Simulation summary

r2SCAN predicts that RhPt12Cu3 (P4/mmm) has an energy above the ground-state hull of 5 meV/atom, an atomisation energy per atom of 5.44 eV atom⁻¹, an electronic density of states at the Fermi level N(EF) of 0.92 per eV per atom, a bare linear specific-heat coefficient γb of 34.6 mJ/(mol K²), a ρ of 18.77 g cm⁻³ and a formation energy E_f calculated with spin–orbit coupling (SOC) of -0.096 eV atom⁻¹.

r2SCAN predicts that Sc8Ni2In (C2/m) has an energy above the ground-state hull of 61 meV/atom, an atomisation energy per atom of 4.26 eV atom⁻¹, an electronic density of states at the Fermi level N(EF) of 0.74 per eV per atom, a bare linear specific-heat coefficient γb of 19.2 mJ/(mol K²) and a ρ of 4.14 g cm⁻³.

r2SCAN predicts that YSc12Zr5 (C2/m) has an energy above the ground-state hull of 66 meV/atom, an atomisation energy per atom of 4.43 eV atom⁻¹, an electronic density of states at the Fermi level N(EF) of 1.07 per eV per atom, a bare linear specific-heat coefficient γb of 45.5 mJ/(mol K²) and a ρ of 4.02 g cm⁻³.

r2SCAN gives HfTi3C4 (Pm-3m) a S_vib at 50 K of 2.4 J/(mol K), a S_vib at 100 K of 18.4 J/(mol K), a S_vib at 200 K of 68.0 J/(mol K), a S_vib at 298 K of 117.6 J/(mol K), a S_vib at 600 K of 232.8 J/(mol K) and a S_vib at 1000 K of 328.8 J/(mol K).

PBEsol+DMFT predicts that hexagonal CoNiP has a γ of 6.984 mJ/(mol K²).

PBEsol+DMFT gives MoAu5 (C2/m) a γ of 26.970 mJ/(mol K²).

first-order quasi-harmonic phonons in HSE06 (with r2SCAN's k-mesh correction) gives CaRh2O4 (Pnma) an αL (directional avg., 300 K, HSE06) of 6.73 10⁻⁶/K, a mean linear thermal expansion coefficient from 300 to 1000 K calculated with HSE06 of 8.2 10⁻⁶/K, a HSE06 Grüneisen parameter γ at room temperature of 1.42, a HSE06-calculated thermal pressure slope αV·KT at room temperature of 4.03 MPa/K, a Reuss bound on the bulk modulus at room temperature calculated with the HSE06 hybrid functional of 196.8 GPa and a specific heat at constant pressure at room temperature calculated with HSE06 of 130.2 J/(mol K).

PBEsol+DMFT gives a (100)-oriented surface of ZrTiSn (I4/mmm) (t_film = 5.9 Å) a γ of 21.267 mJ/(mol K²).

PBEsol+DMFT predicts that NdNiO2 (P4/mmm) has a γ of 22.072 mJ/(mol K²).

PBEsol+DMFT predicts that Sr2Ni2Sb2N (P-1) has a γ of 11.179 mJ/(mol K²).

r2SCAN gives B2 CoGa (Pm-3m) (at 9 GPa) an average linear thermal expansion coefficient at room temperature of 9.117 10⁻⁶/K, a mean Gruneisen parameter ⟨γ⟩ (300 K) of 1.917, a heat capacity at constant pressure (300 K) of 46.86 J/(mol K) and a standard entropy at 298.15 K of 53.24 J/(mol K).

PBEsol+DMFT predicts that D019 MoCo3 has a γ of 19.408 mJ/(mol K²).

r2SCAN predicts that Ca3Zn9In2 (Immm) has an energy above the ground-state hull of 56 meV/atom, an atomisation energy per atom of 2.02 eV atom⁻¹, an electronic density of states at the Fermi level N(EF) of 0.38 per eV per atom, a bare linear specific-heat coefficient γb of 12.5 mJ/(mol K²) and a ρ of 5.72 g cm⁻³.

r2SCAN gives Ca2Cu3Ga5 (P-4m2) an energy above the ground-state hull of 75 meV/atom, an atomisation energy per atom of 3.33 eV atom⁻¹, an electronic density of states at the Fermi level N(EF) of 0.32 per eV per atom, a bare linear specific-heat coefficient γb of 7.6 mJ/(mol K²) and a ρ of 5.66 g cm⁻³.

r2SCAN gives Ba3ZnIn3 (C2/m) an energy above the ground-state hull of 40 meV/atom, an atomisation energy per atom of 2.60 eV atom⁻¹, an electronic density of states at the Fermi level N(EF) of 0.52 per eV per atom, a bare linear specific-heat coefficient γb of 8.61 mJ/(mol K²) and a ρ of 5.40 g cm⁻³.

PBEsol+DMFT predicts that HfTiO (P3m1) (constrained to the HfZrO lattice) has a γ of 2.805 mJ/(mol K²).

r2SCAN gives Mg2Zn3Ga4 (Fmmm) an energy above the ground-state hull of 83 meV/atom, an atomisation energy per atom of 2.16 eV atom⁻¹, an electronic density of states at the Fermi level N(EF) of 0.31 per eV per atom, a bare linear specific-heat coefficient γb of 6.48 mJ/(mol K²) and a ρ of 5.66 g cm⁻³.

r2SCAN predicts that La3PdO (Pnma) has an energy above the ground-state hull of 29 meV/atom, an atomisation energy per atom of 5.30 eV atom⁻¹, an electronic density of states at the Fermi level N(EF) of 0.74 per eV per atom, a bare linear specific-heat coefficient γb of 8.75 mJ/(mol K²) and a ρ of 7.24 g cm⁻³.

self-consistent phonons (a learned potential corrected by r2SCAN+U, on DFT's structure as the potential relaxed it when warm) predicts that MnFe3O4 (P-1) (temperature: 300) has a SCPH vibrational Helmholtz free energy at room temperature (r2SCAN+U-corrected ML potential) of 18.7 meV/atom, a vibrational entropy S_vib at room temperature from SCPH with an r2SCAN+U-corrected potential of 183.2 J/(mol K) and an anharmonicity score at room temperature, neglecting zero-point vibrations, from SCPH using a potential corrected to the r2SCAN+U level of 0.34.

r2SCAN+rVV10 gives Sn2P2Se6 (P21/c) an isochoric heat capacity CV at T = 50 K of 109 J/(mol K), an isochoric heat capacity CV at T = 100 K of 169 J/(mol K), an isochoric heat capacity CV at T = 200 K of 214 J/(mol K), an isochoric heat capacity CV at T = 298 K of 230 J/(mol K), an isochoric heat capacity CV at T = 600 K of 244 J/(mol K) and an isochoric heat capacity CV at T = 1000 K of 247 J/(mol K).

PBEsol+DMFT gives Ni2Si (Fm-3m) (on the lattice of Pd2Si) a γ of 9.435 mJ/(mol K²).

r2SCAN predicts that Fe12P5 (R32) has an energy above the ground-state hull of 41 meV/atom, an atomisation energy per atom of 4.54 eV atom⁻¹, an electronic density of states at the Fermi level N(EF) of 0.43 per eV per atom, a bare linear specific-heat coefficient γb of 17.0 mJ/(mol K²) and a ρ of 7.19 g cm⁻³.

r2SCAN+rVV10 gives amorphous Zn–Sn–O (35.1 at.% Zn, 9.9 at.% Sn and 55 at.% O) (remark: a learned potential made the glass) a vibrational contribution to the entropy at room temperature of 2.71 k_B per atom and a ZPE of 60.3 meV/atom.

PBEsol+DMFT predicts that ReFePd (P3m1) (on the lattice of ReFeNi) has a γ of 7.836 mJ/(mol K²).

PBEsol+DMFT predicts that Rh3NiAl4 (P4/mmm) has a γ of 9.856 mJ/(mol K²).

a learned potential, harmonic, at constant volume, on a structure that the potential relaxed and DFT didn't predicts that double perovskite La2MgGeO6 has a harmonic vibrational heat capacity at T = 298 K using a machine-learning force field (MLFF) of 191 J/(mol K).

r2SCAN+rVV10 predicts that Ba3In2P4 (Pnnm) has an isochoric heat capacity CV at T = 50 K of 81.9 J/(mol K), an isochoric heat capacity CV at T = 100 K of 149.4 J/(mol K), an isochoric heat capacity CV at T = 200 K of 198.0 J/(mol K), an isochoric heat capacity CV at T = 298 K of 211.5 J/(mol K), an isochoric heat capacity CV at T = 600 K of 221.4 J/(mol K) and an isochoric heat capacity CV at T = 1000 K of 223.2 J/(mol K).

r2SCAN gives Mn3Fe2RhAs3 (Amm2) an energy above the ground-state hull of 57 meV/atom, an atomisation energy per atom of 3.99 eV atom⁻¹, an electronic density of states at the Fermi level N(EF) of 0.38 per eV per atom, a bare linear specific-heat coefficient γb of 8.01 mJ/(mol K²) and a ρ of 8.00 g cm⁻³.

r2SCAN+U predicts that Sr6Ni5O15 (R32) has a S_vib at 50 K of 39 J/(mol K), a S_vib at 100 K of 143 J/(mol K), a S_vib at 200 K of 359 J/(mol K), a S_vib at 298 K of 543 J/(mol K), a S_vib at 600 K of 936 J/(mol K) and a S_vib at 1000 K of 1253 J/(mol K).

PBEsol+DMFT gives a (11-20) slab of ZrTa2WC4 (thickness ≈ 8 Å, Nb substituted for the outermost Ta) a γ of 8.040 mJ/(mol K²).

PBEsol+DMFT predicts that L12 TiPt3 (-3% [110] uniaxial strain) has a γ of 3.048 mJ/(mol K²).

r2SCAN predicts that BaSr3Au3 (Cmcm) has an energy above the ground-state hull of 74 meV/atom, an atomisation energy per atom of 3.18 eV atom⁻¹, an electronic density of states at the Fermi level N(EF) of 0.73 per eV per atom, a bare linear specific-heat coefficient γb of 11.97 mJ/(mol K²), a ρ of 6.28 g cm⁻³ and a formation energy E_f calculated with spin–orbit coupling (SOC) of -0.648 eV atom⁻¹.